Simulation summary

formula & space group & method & result \\
\hline
GdRh2 & Fd-3m & r²SCAN & volume of the unit cell (24 atoms) 425.8 Å³ \\
monoclinic ordered GeS0.25Se0.25Te0.5 & Pm, monoclinic & DFT-LDA & cell volume V 188.7 Å³; number of atoms in the cell 8; volume per atom 23.59 Å³ \\
Rb2LiInH6 & Fm-3m & HSE & unit-cell volume (40 atoms) 579.5 Å³ \\
tetragonal NiPd3Cu12 & P4/mmm, tetragonal & r²SCAN & unit cell volume (Z = 1) 193.1 Å³ \\